HSE12s gives trigonal Hf2Zr2C (space group P-3m1) a lowest zone-centre optic mode frequency (negative when imaginary) of 59.13 cm-1. MS1 gives rhombohedral Be2Mg5S4Se3 (space group R3m) a me* of 0.29 m0. r2SCAN+U+rVV10 predicts that RbAgMoBr6 (space group C2/c) has an electric field gradient Vzz at Mo of 2.03 ×10²¹ V/m², a η of the EFG at Mo of 0.14, a Mo quadrupolar coupling magnitude of 1.08 MHz and a highest-frequency Mo NQR line of 0.323 MHz. r²SCAN gives tetragonal Rb2KTcO4 (space group I-4) (at a pressure of 2.5 GPa) (remark: without LO-TO splitting) a maximum zone-center phonon frequency (no LO-TO splitting) of 816 cm-1. r²SCAN predicts that Hf2As (space group Pnnm) has a Hf-5d N(EF) per eV per Hf atom of 0.68, an As-4s N(EF) per eV per As atom of 0.010 and an As-4p N(EF) per eV per As atom of 0.065. HSEsol gives orthorhombic Sr2(VO)3(SeO3)5 (space group Pnma) (remark: in its own antiferromagnetic order) a magnetic moment per atom of 0.00 μ_B/atom. r²SCAN predicts that a CoGa/amorphous HfO2 gate stack (remark: a learned potential made the glass) has a vacuum work function of the separated metal slab of 4.331 eV and a work per unit area to separate the interface without relaxation of 0.979 J/m². r²SCAN predicts that tetragonal FePt3Zn2 (space group P4/mmm) has an enthalpy of formation of -0.48 eV/atom.